At the PBEsol level, NiAs-type MgSe shows a volume of the conventional unit cell of 81.24 Å³, a number of atoms in the cell of 4 and a volume per atom of 20.31 Å³.
According to r2SCAN, Nb₅Ru (P4/mmm) has a volume of the conventional unit cell of 103.2 Å³ and a number of atoms in the cell of 6.
At the r²SCAN+U level, TlHgUBr₆ (P-31c) shows a volume of the conventional unit cell (Z = 2) of 763.7 Å³.
At the MACE-MPA-0 (machine-learned potential) level, Rb₂VF₂Br₄ (I4/mmm) shows a volume of the conventional unit cell of 591.4 Å³ and a number of atoms in the cell of 18.
According to r²SCAN+rVV10, Nb₂SeS₂ (P2₁/m) has a volume of the conventional unit cell of 189.7 Å³ and a number of atoms in the cell of 10.
At the PET-OMat-S (machine-learned potential) level, Na3Bi (Fm-3m) shows a volume of the conventional unit cell (16 atoms) of 458.7 Å³.
According to r2SCAN, MgVIr₄Ga₂ (P4/mmm) has a volume of the conventional unit cell of 111.9 Å³ and a number of atoms in the cell of 8.
According to r2SCAN, Rb₄CO₂(C₂O₄)₂ (Amm2) has a volume of the conventional unit cell of 624.3 Å³, a number of atoms in the cell of 38 and a volume per atom of 16.43 Å³.
According to PET-OMat-S (machine-learned potential), BAlAsSb (R3m) has a volume of the conventional unit cell (hexagonal axes, 12 atoms) of 253.8 Å³.
At the PBEsol+D3(BJ) level, Na2La2BiCl5 (I4/mmm) shows a volume of the conventional unit cell (20 atoms) of 644.9 Å³.
According to r2SCAN, Li2Pt3B (P4332) has a volume of the conventional unit cell (24 atoms) of 312.7 Å³ and a volume per atom of 13.03 Å³.
According to HSE06, Sc₃As₂S (Immm) has a volume of the conventional unit cell (12 atoms) of 233.4 Å³ and a volume per atom of 19.45 Å³.